crystal	symmetry	method	result
rhombohedral BaF6Pb	R-3m	HSE06	cell volume (hexagonal axes, Z = 3) 388.3 Å³; volume per atom 16.18 Å³
orthorhombic In3ScTa2	Cmmm	PBEsol	cell volume V 235.7 Å³; number of atoms in the cell 12; volume per atom 19.64 Å³